First-principles data

hafnium(IV) nitride (Hf₃N₄) [R-3m] / DFT-r2SCAN / single-crystal elastic constant C11: 414 GPa / single-crystal elastic constant C12: 206 GPa / single-crystal elastic constant C13: 133 GPa / single-crystal elastic constant C33: 301 GPa / single-crystal elastic constant C44: 104 GPa / single-crystal elastic constant C14: 85.9 GPa
FePd3Pt2 [Cmmm] / DFT-r2SCAN / single-crystal elastic constant C44: 101 GPa / single-crystal elastic constant C55: 105 GPa / single-crystal elastic constant C66: 109 GPa
Pd₃Au₈ [C2/m] / DFT-r2SCAN / single-crystal elastic constant C44: 51.4 GPa / single-crystal elastic constant C55: 31.1 GPa / single-crystal elastic constant C66: 46.7 GPa / single-crystal elastic constant C15: -14.7 GPa / single-crystal elastic constant C25: 0.0 GPa / single-crystal elastic constant C35: 12.7 GPa
GdAgSi [P-62m] / DFT-r2SCAN / single-crystal elastic constant C11: 148 GPa / single-crystal elastic constant C12: 51.2 GPa / single-crystal elastic constant C13: 64.2 GPa / single-crystal elastic constant C33: 162 GPa / single-crystal elastic constant C44: 68.6 GPa
Ba5AuP [P21/m] / r2SCAN+rVV10 / single-crystal elastic constant C46: -1.3 GPa
SrNiRu₂O₈ [C2/m] / r2SCAN+U / single-crystal elastic constant C46: -8.1 GPa
Al₃Sn(BO₃)₄ [R32] / DFT-r2SCAN / single-crystal elastic constant C11: 436 GPa / single-crystal elastic constant C12: 181 GPa / single-crystal elastic constant C13: 94.9 GPa / single-crystal elastic constant C33: 265 GPa / single-crystal elastic constant C44: 77.6 GPa / single-crystal elastic constant C14: 16.9 GPa
Sr₂IrSi₂ [C2/m] / DFT-r2SCAN / single-crystal elastic constant C46: 4.4 GPa
HfZr7 [Immm] / DFT-r2SCAN / single-crystal elastic constant C11: 195 GPa / single-crystal elastic constant C12: 53.2 GPa / single-crystal elastic constant C13: 42.5 GPa / single-crystal elastic constant C22: 163 GPa / single-crystal elastic constant C23: 77.1 GPa / single-crystal elastic constant C33: 160 GPa
BaSr₂PdO₅ [Immm] / DFT-r2SCAN / single-crystal elastic constant C44: 67.4 GPa / single-crystal elastic constant C55: 56.9 GPa / single-crystal elastic constant C66: 29.8 GPa
Ca₂MnWN₄ [Pmn2₁] / DFT-r2SCAN / single-crystal elastic constant C44: 52.9 GPa / single-crystal elastic constant C55: 46.3 GPa / single-crystal elastic constant C66: 1.7 GPa
Ti₂AlN [R3m] / DFT-r2SCAN / single-crystal elastic constant C11: 340 GPa / single-crystal elastic constant C12: 72.1 GPa / single-crystal elastic constant C13: 88.0 GPa / single-crystal elastic constant C33: 319 GPa / single-crystal elastic constant C44: 130 GPa / single-crystal elastic constant C14: -9.6 GPa